## hexagonal SnMn3O8 (space group P63mc)
r2SCAN+U results
mean vibrational wavenumber of the Mn sublattice: 345 cm-1
mean vibrational wavenumber of the Sn sublattice: 203 cm-1
mean vibrational wavenumber of the O sublattice: 490 cm-1

## CuPtF6 (space group P-1)
r2SCAN meta-GGA results
mean vibrational wavenumber of the Cu sublattice: 209 cm-1
mean vibrational wavenumber of the Pt sublattice: 193 cm-1
mean vibrational wavenumber of the F sublattice: 332 cm-1

## monoclinic NiN2Se2 (space group C2/m)
r2SCAN+rVV10 results
arithmetic mean of the phonon frequencies: 300 cm-1
Debye temperature ΘD based on the mean phonon frequency ⟨ω⟩: 575 K
maximum phonon gap: 2086 cm-1
zero-point energy correction: 55.7 meV per atom
constant-volume specific heat (Cv, 298 K): 0.450 J/g·K

## tetragonal Cu2BaO4 (space group I41/a)
r2SCAN meta-GGA results
mean vibrational wavenumber of the Ba sublattice: 106 cm-1
mean vibrational wavenumber of the Cu sublattice: 271 cm-1
mean vibrational wavenumber of the O sublattice: 430 cm-1

## cubic CrMg6S8 (space group Fm-3m)
r2SCAN meta-GGA results
mean vibrational wavenumber of the Mg sublattice: 215 cm-1
mean vibrational wavenumber of the Cr sublattice: 133 cm-1
mean vibrational wavenumber of the S sublattice: 227 cm-1

## orthorhombic C5H5BF4KNO (space group Pbcm)
r2SCAN+rVV10 results
mean vibrational wavenumber of the K sublattice: 139 cm-1
mean vibrational wavenumber of the B sublattice: 876 cm-1
mean vibrational wavenumber of the C sublattice: 866 cm-1
mean vibrational wavenumber of the O sublattice: 338 cm-1
mean vibrational wavenumber of the N sublattice: 698 cm-1
mean vibrational wavenumber of the H sublattice: 1666 cm-1

## InGeWO6 (space group P42nm)
r2SCAN+U results
mean vibrational wavenumber of the In sublattice: 185 cm-1
mean vibrational wavenumber of the Ge sublattice: 266 cm-1
mean vibrational wavenumber of the W sublattice: 189 cm-1
mean vibrational wavenumber of the O sublattice: 481 cm-1

## monoclinic CoCa2SbO6 (space group P21/c)
r2SCAN+U results
mean vibrational wavenumber of the Ca sublattice: 217 cm-1
mean vibrational wavenumber of the Co sublattice: 237 cm-1
mean vibrational wavenumber of the Sb sublattice: 241 cm-1
mean vibrational wavenumber of the O sublattice: 416 cm-1

## rhombohedral GeP (space group R-3m)
r2SCAN+rVV10 results
arithmetic mean of the phonon frequencies: 241 cm-1
Debye temperature ΘD based on the mean phonon frequency ⟨ω⟩: 463 K
maximum phonon gap: 75 cm-1
zero-point energy correction: 44.9 meV per atom
constant-volume specific heat (Cv, 298 K): 0.421 J/g·K

## trigonal Sr2CN2F2 (space group P-3m1)
r2SCAN meta-GGA results
mean vibrational wavenumber of the Sr sublattice: 141 cm-1
mean vibrational wavenumber of the C sublattice: 846 cm-1
mean vibrational wavenumber of the N sublattice: 545 cm-1
mean vibrational wavenumber of the F sublattice: 251 cm-1

## Ag3Ga2AlSe6 (space group I-4)
r2SCAN meta-GGA results
mean vibrational wavenumber of the Ag sublattice: 72 cm-1
mean vibrational wavenumber of the Ga sublattice: 173 cm-1
mean vibrational wavenumber of the Al sublattice: 307 cm-1
mean vibrational wavenumber of the Se sublattice: 152 cm-1

## monoclinic CuNb2O6 (space group P21/c)
r2SCAN meta-GGA results
mean vibrational wavenumber of the Cu sublattice: 195 cm-1
mean vibrational wavenumber of the Nb sublattice: 248 cm-1
mean vibrational wavenumber of the O sublattice: 444 cm-1

## K2HI (space group Pnma)
r2SCAN+rVV10 results
mean vibrational wavenumber of the K sublattice: 103 cm-1
mean vibrational wavenumber of the H sublattice: 617 cm-1
mean vibrational wavenumber of the I sublattice: 57 cm-1

## filled skutterudite Fe4CeP12 (space group Im-3)
r2SCAN meta-GGA results
mean vibrational wavenumber of the Ce sublattice: 110 cm-1
mean vibrational wavenumber of the Fe sublattice: 308 cm-1
mean vibrational wavenumber of the P sublattice: 333 cm-1

## orthorhombic AlScSr2O5 (space group Ima2)
r2SCAN meta-GGA results
mean vibrational wavenumber of the Sr sublattice: 134 cm-1
mean vibrational wavenumber of the Sc sublattice: 302 cm-1
mean vibrational wavenumber of the Al sublattice: 481 cm-1
mean vibrational wavenumber of the O sublattice: 403 cm-1

## monoclinic Nb2BaO6 (space group C2/m)
r2SCAN meta-GGA results
mean vibrational wavenumber of the Ba sublattice: 91 cm-1
mean vibrational wavenumber of the Nb sublattice: 256 cm-1
mean vibrational wavenumber of the O sublattice: 424 cm-1

## tetragonal SnHgTl2Se4 (space group I-42m)
r2SCAN+rVV10 results
mean vibrational wavenumber of the Tl sublattice: 40 cm-1
mean vibrational wavenumber of the Hg sublattice: 57 cm-1
mean vibrational wavenumber of the Sn sublattice: 140 cm-1
mean vibrational wavenumber of the Se sublattice: 123 cm-1

## PbZnF6 (space group R-3)
r2SCAN meta-GGA results
mean vibrational wavenumber of the Pb sublattice: 139 cm-1
mean vibrational wavenumber of the Zn sublattice: 189 cm-1
mean vibrational wavenumber of the F sublattice: 278 cm-1

## tetragonal SrB2C2 (space group I4/mcm)
r2SCAN meta-GGA results
mean vibrational wavenumber of the Sr sublattice: 142 cm-1
mean vibrational wavenumber of the B sublattice: 735 cm-1
mean vibrational wavenumber of the C sublattice: 674 cm-1

## cubic W7Ta (space group Im-3m)
r2SCAN meta-GGA results
mean vibrational wavenumber of the Ta sublattice: 171 cm-1
mean vibrational wavenumber of the W sublattice: 164 cm-1

## rhombohedral NaBS2 (space group R-3c)
r2SCAN meta-GGA results
mean vibrational wavenumber of the Na sublattice: 115 cm-1
mean vibrational wavenumber of the B sublattice: 646 cm-1
mean vibrational wavenumber of the S sublattice: 249 cm-1

## HgZn3O4 (space group Pmn21)
r2SCAN meta-GGA results
mean vibrational wavenumber of the Hg sublattice: 70 cm-1
mean vibrational wavenumber of the Zn sublattice: 180 cm-1
mean vibrational wavenumber of the O sublattice: 419 cm-1

## monoclinic TeS2 (space group C2)
r2SCAN+rVV10 results
mean vibrational wavenumber of the Te sublattice: 94 cm-1
mean vibrational wavenumber of the S sublattice: 222 cm-1

## trigonal AlBaSiH (space group P3m1)
r2SCAN meta-GGA results
mean vibrational wavenumber of the Ba sublattice: 91 cm-1
mean vibrational wavenumber of the Al sublattice: 270 cm-1
mean vibrational wavenumber of the Si sublattice: 247 cm-1
mean vibrational wavenumber of the H sublattice: 1023 cm-1